1. Cs3As2Cl9 in P-3m1, conduction electrons: HSE06 + SOC Seebeck coefficient at 900 K (doping 1e+18 per cm³) -707 μV/K, Seebeck coefficient at 900 K (doping 1e+19 per cm³) -509 μV/K, Seebeck coefficient at 900 K (doping 1e+20 per cm³) -311 μV/K, Seebeck coefficient at 900 K (doping 1e+21 per cm³) -117 μV/K
2. SrWON2 in P1, positive charge carriers (holes): HSE06 + SOC Seebeck coefficient at 900 K (doping 1e+18 per cm³) 710 μV/K, Seebeck coefficient at 900 K (doping 1e+19 per cm³) 515 μV/K, Seebeck coefficient at 900 K (doping 1e+20 per cm³) 318 μV/K, Seebeck coefficient at 900 K (doping 1e+21 per cm³) 131 μV/K
3. BiInO3 in Pna21, electrons: r2SCAN + SOC Seebeck coefficient at 900 K (doping 1e+18 per cm³) -783 μV/K, Seebeck coefficient at 900 K (doping 1e+19 per cm³) -585 μV/K, Seebeck coefficient at 900 K (doping 1e+20 per cm³) -386 μV/K, Seebeck coefficient at 900 K (doping 1e+21 per cm³) -190 μV/K
4. Ag3Ga(PO4)2 in C2/m, conduction electrons: r2SCAN + SOC Seebeck coefficient at 900 K (doping 1e+18 per cm³) -551 μV/K, Seebeck coefficient at 900 K (doping 1e+19 per cm³) -354 μV/K, Seebeck coefficient at 900 K (doping 1e+20 per cm³) -170 μV/K